Q: What does r²SCAN shifted to the HSE06 gap give for Pr(SO4)Cl (P21/c)?
A: The refractive index at 589 nm for light polarized at 13° to a is 1.78, the refractive index at 37° from [001] at a wavelength of 589 nm is 1.79 and the refractive index along the b axis at 589 nm is 1.81.

Task: estimate the r²SCAN+rVV10 shifted to the HSE06 gap result for C16H13ClFN3O2S (P-1).
Answer: refractive index at 589 nm for light polarized at 5° to a 1.60, refractive index at 589 nm in a direction 37° from the b axis 1.92 and refractive index at 44° from [001] at a wavelength of 589 nm 2.55

Task: estimate the r²SCAN shifted to the HSE06 gap result for Ca3In2(SeO3)6 (R-3c).
Answer: ordinary refractive index at 589 nm 1.88 and n_c(589 nm) 1.77

Task: estimate the r²SCAN shifted to the HSE06 gap result for BaPt2S3 (P41212).
Answer: ordinary refractive index at 589 nm 2.82 and n_c(589 nm) 3.32

Q: What does r²SCAN+rVV10 shifted to the HSE06 gap give for RbLiHgTe2 (I-4m2)?
A: The ordinary refractive index at 589 nm is 3.10 and the n_c(589 nm) is 3.01.

Q: What does r²SCAN shifted to the HSE06 gap give for FrNaHgF6 (P312)?
A: The ordinary refractive index at 589 nm is 1.77 and the n_c(589 nm) is 1.78.

Q: What does r²SCAN+rVV10 shifted to the HSE06 gap give for CdF4 (C2/m)?
A: The refractive index at 589 nm for light polarized at 55° to a is 1.45, the refractive index along the b axis at 589 nm is 1.48 and the refractive index at 33° from [001] at a wavelength of 589 nm is 1.81.

Q: What does r²SCAN shifted to the HSE06 gap+SOC give for Cs4U3Mo3O20 (P1)?
A: The refractive index at 23° from [001] at a wavelength of 589 nm is 1.88, the refractive index at 589 nm in a direction 24° from the b axis is 1.89 and the refractive index at 589 nm for light polarized at 27° to a is 1.92.

Task: estimate the r²SCAN+U+rVV10 shifted to the HSE06 gap result for Tl3Fe2Br8 (P1).
Answer: refractive index at 589 nm for light polarized at 5° to a 2.16, refractive index at 21° from [001] at a wavelength of 589 nm 2.24 and index of refraction at 589 nm for light polarized almost perpendicular to the ac-plane 2.27

Task: estimate the r²SCAN+rVV10 shifted to the HSE06 gap result for WMo2S6 (P-6m2).
Answer: ordinary refractive index at 589 nm 4.68 and n_c(589 nm) 3.00

Q: What does r²SCAN+rVV10 shifted to the HSE06 gap give for NaTlThCl6 (P-31c)?
A: The ordinary refractive index at 589 nm is 1.76 and the n_c(589 nm) is 1.75.

Q: What does r²SCAN+U shifted to the HSE06 gap give for PbCo2(HPO4)(PO4)(OH)·H2O (P21/m)?
A: The refractive index at 589 nm for light polarized at 12° to a is 1.79, the refractive index along the b axis at 589 nm is 1.80 and the refractive index at 36° from [001] at a wavelength of 589 nm is 1.81.